Computed values

LaPdIn4 (Cmcm); r2SCAN meta-GGA; unit cell volume (24 atoms) 578.8 Å³